Computed values

Rb2Ag2TiSe4 in C222, No. 21 by r2SCAN → cell volume 526.5 Å³, number of formula units Z 2
Ge4Sb2Te7 (GST-427) in R-3m, No. 166 by r²SCAN+rVV10 → cell volume (hexagonal axes) 1136 Å³, number of formula units Z 3, volume per atom 29.14 Å³
AgInTe2 (silver indium telluride) in R3m, No. 160 by PBE+D3 → cell volume (hexagonal axes) 404.8 Å³, number of formula units Z 3
W3Ga2 in P4/mbm by r2SCAN → cell volume 150.7 Å³, number of atoms in the cell 10
Ti2FeIr in P4/mmm by WC → cell volume (Z = 1) 54.56 Å³
Mn4Ni3Pd5 in Pmmm by PBE → cell volume (12 atoms) 164.6 Å³, volume per atom 13.72 Å³
Cu2RuWO6 in I4/mmm by r2SCAN → cell volume (Z = 2) 245.2 Å³
InAlP2 in P3m1, No. 156 by r²SCAN+D3(BJ) → cell volume 90.91 Å³, number of atoms in the cell 4
SrNiSi2 in R-3m, No. 166 by r²SCAN+rVV10 → cell volume (hexagonal axes) 225.0 Å³, number of formula units Z 3, volume per atom 18.75 Å³
Ti3Co2Cu in P-3m1 by MACE-MPA-0 (machine-learned potential) → cell volume 81.61 Å³, number of formula units Z 1
GeSbSe2Br in R3m, No. 160 by r²SCAN+rVV10 → cell volume (hexagonal axes) 411.4 Å³, number of atoms in the cell 15
Ru2GaAl in Fm-3m, No. 225 by PBEsol → cell volume 212.2 Å³, number of formula units Z 4
SnS3 in P2_1/m, No. 11 by r²SCAN+rVV10 → cell volume 501.0 Å³, number of atoms in the cell 16, volume per atom 31.31 Å³
BeMgSi2As4 in I-42m, No. 121 by r²SCAN+SOC → cell volume 336.0 Å³, number of atoms in the cell 16, volume per atom 21.00 Å³
Sc2SbTe in R-3m, No. 166 by GAM → cell volume (hexagonal axes) 313.9 Å³, number of formula units Z 3, volume per atom 26.16 Å³
MgIrZn in Imma, No. 74 by r2SCAN → cell volume 187.9 Å³, number of atoms in the cell 12
body-centered tetragonal tin in I4/mmm, No. 139 by PET-OMat-S (machine-learned potential) → cell volume 55.55 Å³, number of atoms in the cell 2, volume per atom 27.78 Å³
Li4Fe3GaO8 in R-3m by HSE06 → cell volume (hexagonal axes) 432.5 Å³, number of formula units Z 3
ScTaPt6 in P4/mmm, No. 123 by r2SCAN → cell volume (Z = 1) 125.6 Å³, volume per atom 15.70 Å³
BeCl2 (beryllium chloride) in P-3m1, No. 164 by CHGNet 0.3.0+D3(BJ) (machine-learned potential) → cell volume (Z = 1) 51.88 Å³, volume per atom 17.29 Å³
FrTlF2 in C2/m by r2SCAN → cell volume (Z = 4) 424.2 Å³
V2W3C2N3 in Pm, No. 6 by LDA → cell volume (10 atoms) 93.46 Å³, volume per atom 9.346 Å³
HgSO4 (mercuric sulfate) in Pmn2_1, No. 31 by r²SCAN0 → cell volume (Z = 2) 151.2 Å³
D022 NbAl3 in I4/mmm by PBEsol → cell volume 125.3 Å³, number of atoms in the cell 8
NaLaFeTcO6 in P2_1/m, No. 11 by r²SCAN+U → cell volume 235.8 Å³, number of atoms in the cell 20
Zn4GeSiO8 in P3m1, No. 156 by rigid-ion Morse (force field) → cell volume 150.0 Å³, number of atoms in the cell 14, volume per atom 10.72 Å³
Tl5Fe3O7 in P1, No. 1 by r2SCAN → cell volume 299.1 Å³, number of formula units Z 1
niccolite (nickel arsenide) by r2SCAN → cell volume 56.30 Å³, number of formula units Z 2, volume per atom 14.07 Å³
TlCd3O(OH)4F3 in P1, No. 1 by r²SCAN+rVV10 → cell volume (Z = 1) 180.5 Å³, volume per atom 11.28 Å³
Cs2BeI5 in Cm, No. 8 by r²SCAN+rVV10 → cell volume 734.1 Å³, number of atoms in the cell 16, volume per atom 45.88 Å³
W4S5Te3 in P3m1 by PBE+D3(BJ) → cell volume 236.6 Å³, number of formula units Z 1
BaAg2Ga in R-3m, No. 166 by MS-B86bl → cell volume (hexagonal axes, Z = 3) 323.0 Å³